[r2SCAN+rVV10] La6SiAs2Te3 [C2/m, monoclinic]: unscreened plasma energy of free electrons = 3.32 eV, least unscreened plasma energy over polarisations = 3.05 eV, lowest plasmon = 14.17 eV, sunlight absorbed by an opaque piece = 67 %, daylight through a 10 nm film = 54 %, width of hyperbolic range = 0.00 eV
[DFT (r2SCAN)] CaCrIn5 [P4/mmm, tetragonal]: unscreened plasma energy of free electrons = 4.98 eV, least unscreened plasma energy over polarisations = 4.74 eV, lowest plasmon = 11.89 eV, plasmonic quality −ε1/ε2 at 633 nm = 0.50, sunlight absorbed by an opaque piece = 30 %, daylight through a 10 nm film = 19 %
[DFT (r2SCAN)] LaPtCu4 [F-43m, cubic]: unscreened plasma energy of free electrons = 4.15 eV, lowest plasmon = 11.21 eV, plasmonic quality −ε1/ε2 at 633 nm = 0.05, sunlight absorbed by an opaque piece = 41 %, daylight through a 10 nm film = 29 %, mean interband ε2 from 800 to 2500 nm = 41
[DFT (r2SCAN)] ZrTiPdCu [P4mm, tetragonal]: unscreened plasma energy of free electrons = 4.17 eV, lowest plasmon = 11.98 eV, sunlight absorbed by an opaque piece = 40 %, daylight through a 10 nm film = 17 %, width of hyperbolic range = 0.00 eV, mean interband ε2 from 800 to 2500 nm = 37
[DFT (r2SCAN)] TiCu5Au6 [Immm, orthorhombic]: unscreened plasma energy of free electrons = 4.28 eV, least unscreened plasma energy over polarisations = 2.92 eV, plasmonic quality −ε1/ε2 at 633 nm = 0.50, sunlight absorbed by an opaque piece = 31 %, daylight through a 10 nm film = 17 %, width of hyperbolic range = 0.00 eV
[DFT (r2SCAN)] BaAu2GaSi [P4/nmm]: unscreened plasma energy of free electrons = 4.93 eV, least unscreened plasma energy over polarisations = 4.39 eV, lowest plasmon = 11.79 eV, plasmonic quality −ε1/ε2 at 633 nm = 0.28, sunlight absorbed by an opaque piece = 38 %, daylight through a 10 nm film = 28 %
[DFT (r2SCAN)] Y6Ni2Ru [Immm]: unscreened plasma energy of free electrons = 1.72 eV, least unscreened plasma energy over polarisations = 1.45 eV, lowest plasmon = 12.39 eV, plasmonic quality −ε1/ε2 at 633 nm = 0.03, sunlight absorbed by an opaque piece = 44 %, daylight through a 10 nm film = 23 %
[DFT (r2SCAN)] La2NiPdSb2 [P-6m2, hexagonal]: unscreened plasma energy of free electrons = 1.61 eV, least unscreened plasma energy over polarisations = 0.79 eV, lowest plasmon = 12.53 eV, sunlight absorbed by an opaque piece = 53 %, daylight through a 10 nm film = 33 %, width of hyperbolic range = 0.03 eV